formula	space group	method	result
orthorhombic AlSbO₄	Cmmm, no. 65	DFT-r2SCAN	volume of the unit cell (Z = 2) 122.4 Å³
trigonal Sc₂Rh₂IrZn	P-3m1, no. 164	DFT-r2SCAN	volume of the unit cell 91.98 Å³; number of formula units Z 1
cubic SrMgPt₆O₈	Pm-3, no. 200	DFT-PBE	volume of the unit cell 199.5 Å³; number of atoms in the cell 16
tetragonal Al₂B₃N₅	I-4m2, no. 119	PET-MAD-S 1.6 (machine-learned potential)	volume of the unit cell 150.7 Å³; number of atoms in the cell 20
Fe7Ni2	P-3m1	DFT-r2SCAN	volume of the unit cell 104.2 Å³; number of atoms in the cell 9
tetragonal Mg₄IrPd₃	P4/mmm, no. 123	DFT-r2SCAN	volume of the unit cell 123.2 Å³; number of formula units Z 1
tetragonal CrNi₄	I4/m, no. 87	SevenNet-l3i5 (machine-learned potential)	volume of the unit cell 109.2 Å³; number of formula units Z 2
orthorhombic Sr₄TaVN₂O₆	Amm2, no. 38	DFT-HSE06	volume of the unit cell (Z = 2) 395.2 Å³